DFT results

orthorhombic CsAs2Se3 in #62 | r²SCAN+rVV10 | n-type DOS effective mass: 0.59 m0 | CB effective density of states at 300 K: 1.1e+19 cm⁻³ | energy separation to the next conduction band: 0.00 eV | effective mass (holes): 1.5 m0 | hole density-of-states effective mass: 3.8 m0 | effective density of states at the valence band edge at 300 K: 1.9e+20 cm⁻³
h-boron nitride in #194, defect pair of an aluminum-for-boron substitution and an aluminum-for-boron substitution (Al_B–Al_B) | PBE0 (remark: Al_B–Al_B(0) has rearranged away from the named sites) | binding energy for (Al_B–Al_B)^× from Al_B^× + Al_B^× (energy cost of separating the pair): 0.44 eV
Au(111) (Fm-3m)/SrO(100) (Fm-3m) stack | r²SCAN+rVV10 | minimum distance across the interface d_min: 2.73 Å | interface dipole: 2.06 eV
orthorhombic YMgPt in #62 | r²SCAN | V/N: 21.2 Å³/atom
Fe5Ni4 in I4/mmm | r²SCAN | incompressibility: 192 GPa
rhombohedral Ba2Pt6BAs in #166 | r²SCAN | 400–700 nm absorption cross section per volume of a sphere in water in the small-particle limit: 19 μm²/μm³ | 700–1350 nm absorption cross section per volume of a sphere in water in the small-particle limit: 5.6 μm²/μm³
La6IrAg2 in P21/c | r²SCAN | total m_s (with SOC): 1.08 μB per formula unit
PtPbBiO6 in P312 | LDA | density of electronic states g(E) within roughly 0.2 eV on either side of the Fermi level: 0.340 states/eV per atom
tetragonal LiIn3As2Se2 in #115 | r²SCAN+rVV10 | electron effective mass in the ab plane: 0.088 m0 | m_e*[001]: 0.11 m0
rhombohedral SnGe3 in #160 | HSE | density of electronic states g(E) within roughly 0.2 eV on either side of the Fermi level: 0.015 states/eV per atom
orthorhombic CsHg2InTe4 in #23 | PET-OMat-S (machine-learned potential) | V/N: 44.2 Å³/atom
trigonal NaAgMnBr6 in #149 | HSE | calculated band gap: 0.62 eV
tetragonal Sr2Ni4ZnSb3 in #115 | r²SCAN | ⟨q_Bader⟩(Sr): 1.37 e | ⟨q_Bader⟩(Ni): -0.38 e | ⟨q_Bader⟩(Zn): 0.08 e | ⟨q_Bader⟩(Sb): -0.44 e
CuCo2Se2 in P-4m2, double counting: fixed, bands: pbesol, kelvin: 600 | PBEsol+DMFT at 600 K with a fixed double counting, paramagnetic | DMFT gap in the paramagnetic phase: 0.0 eV | m*/m_DFT from DMFT: 3.17 | γ per formula unit (DMFT): 61.9 mJ/(mol K²) | largest long-lived local moment of the paramagnet along a single axis from dynamical mean-field theory: 1.28 Bohr magnetons | largest single-axis instantaneous local moment from dynamical mean-field theory: 1.78 Bohr magnetons
orthorhombic YPd in #63 | HSE03 | lowest zone-center optical phonon frequency (negative if imaginary): 90.63 cm⁻¹
Ba(110)/Nb-ended Nb2AlC(0001) | r²SCAN+rVV10 | work of separation: 1.92 J/m^2 | W_adh (upper limit 2 × metal surface energy): 0.80 J/m^2 | Young–Dupré contact angle: 0 degrees | metal–substrate distance: 2.99 Å
trigonal CrTeI in #156 | r²SCAN+rVV10 | electron effective mass in the ab plane: 0.66 m0 | m_e*[001]: 1.0 m0
orthorhombic Sc3Zn11 in #71 | r²SCAN | free-carrier plasma frequency: 4.08 eV | Fermi velocity v_F (rms): 4.68 ×10⁵ m/s | ρλ: 15.3 ×10⁻¹⁶ Ω m² | smallest intraband plasma frequency: 3.46 eV | largest principal plasma frequency: 4.82 eV | ρλ along the most favorable axis: 12.1 ×10⁻¹⁶ Ω m²
amorphous Si3N4, interstitial Ni | HSE (remark: this method failed its lab check in oxides; a learned potential made the glass) | SD of the (+2/+1) level above E_V over sites: 0.37 eV | SD of the (+1/0) level above E_V over sites: 0.28 eV
cubic Y3ScO6 in #206, yttrium antisite on the scandium site (Y_Sc) | r²SCAN with HSE06 band edges (remark: Its formation energy is below zero at every Fermi level, so either the crystal takes up this defect in bulk, or a competing phase that would limit it isn't listed) | charge-state transition level (−/0) referenced to the VBM: 5.14 eV | charge-state transition level (−/0) under the CBM: 0.22 eV | charge-state transition level (2−/−) referenced to the VBM: 5.28 eV | charge-state transition level (2−/−) under the CBM: 0.09 eV
GaAlSeS, 2D form | r²SCAN+D3(BJ) (remark: doubtful) | VBM depth below vacuum: 5.73 eV
tetragonal Sn4As2P in #121 | r²SCAN+rVV10 | bandgap calculated with spin–orbit coupling (SOC): 0.00 eV
monoclinic Sc6SnGe2Te3 in #12 | r²SCAN | average interband ε₂ between 800 and 2500 nm: 15
BaSr3Ag4Se6 in Cm | HSE | density: 5.809 g cm⁻³ | average nearest-neighbour interatomic distance: 2.840 Å | a-axis length: 15.96 Å | lattice parameter b: 4.325 Å | lattice constant c: 12.74 Å | β angle of the conventional unit cell: 121.9 degrees
tetragonal Rh5CuZn4 in #123 | r²SCAN | Rh 4d contribution to N(E_F) in states per eV per Rh atom: 1.20 | Cu 3d contribution to N(E_F) in states per eV per Cu atom: 0.81 | Zn 3d contribution to N(E_F) in states per eV per Zn atom: 0.029
tetragonal Ba2HfSe2S2 in #139, nitrogen-for-sulfur substitution (N_S), growth conditions most conducive to defect formation | r²SCAN+rVV10 with HSE06 band edges (remark: further charges may be stable) | formation energy (charge +3, Fermi level at VBM): 2.56 eV | formation energy (charge +2, Fermi level at VBM): 1.96 eV | formation energy (charge +1, Fermi level at VBM): 2.37 eV | formation energy (charge 0, Fermi level at VBM): 1.90 eV | formation energy (charge -1, Fermi level at VBM): 2.51 eV
Rb2CoMnBr6 in P-1 | r²SCAN+U+rVV10 | distance to the convex hull: 27 meV per atom | density: 4.41 g cm⁻³
orthorhombic Ca2Cu5Si3 in #72 | r²SCAN | electric field gradient V_zz at Ca: 1.08 ×10²¹ V/m² | electric field gradient asymmetry η at the calcium nucleus: 0.41 | modulus of the calcium nuclear quadrupole coupling e²Qq/h: 1.07 MHz | maximum calcium nuclear quadrupole resonance (NQR) frequency: 0.225 MHz
rhombohedral Sr3CaY3Te8 in #166 | r²SCAN+rVV10 | interband ε_2 at 3 eV: 8.2 | interband ε_2 at 5 eV: 8.8
tetragonal Be4TeS3 in #121, temperature: 300 | r²SCAN+rVV10 | κ_L along the highest-κ direction at 300 K (r2SCAN, BTE): 40.33 W m-1 K-1 | isotopically pure average lattice thermal conductivity at 300 K (r2SCAN, BTE): 45.15 W m-1 K-1 | four-phonon (4ph) share of scattering among the phonons responsible for heat transport at 300 K from the Peierls–Boltzmann equation in r2SCAN: 3.5 % | mean free path above which phonons carry half of the heat at 300 K (Boltzmann transport, r²SCAN): 246.3 nm | a-axis lattice thermal conductivity at 300 K (r2SCAN, phonon BTE): 40.33 W m-1 K-1 | κ_lat,b (300 K, BTE, r2SCAN): 40.33 W m-1 K-1
Ga4B3P7 in R3 | MVS | orientationally averaged effective hole mass (harmonic average): 0.296 m0
KNa2AsS4 in I-42m | r²SCAN+rVV10 | ⟨q_Bader⟩(K): 0.83 e | ⟨q_Bader⟩(Na): 0.85 e | ⟨q_Bader⟩(As): 1.24 e | ⟨q_Bader⟩(S): -0.94 e